crystal; symmetry; functional; lithium electric field gradient (Vzz) [×10²¹ V/m²]; EFG asymmetry parameter η at the Li site; magnitude of e²qQ/h at the Li site [MHz]; highest-frequency Li NQR line [MHz]; cerium electric field gradient (Vzz) [×10²¹ V/m²]; EFG asymmetry parameter η at the Ce site
monoclinic ordered Cs1.5Li0.5CeSe3; C2/m; r2SCAN+rVV10; 0.031; 0.54; 0.030; 0.016; 5.12; 0.07